Computed values

## hexagonal CuRhBa2Sb2 in P-6m2
r2SCAN+rVV10 results
distance to the convex hull: 83 meV/atom
energy of cohesion: 4.14 eV per atom
total DOS at the Fermi energy: 0.72 per eV per atom
bare linear specific-heat coefficient γb: 10.14 mJ/(mol K²)
calculated density: 6.58 g/cm³
formation energy with SOC: -0.807 eV per atom